[r²SCAN] trigonal Zr2N2S (P-3m1, #164): lowest optical phonon frequency at Γ (imaginary shown as negative) = 163.4 cm-1, average linear CTE at room temperature = 6.832 ppm/°C, α_⊥c(300 K) = 5.627 ppm/°C, linear thermal expansion coefficient parallel to the c axis at room temperature = 9.241 ppm/°C, Grüneisen parameter at room temperature = 1.556, heat capacity C_p at room temperature = 98.20 J/(mol K)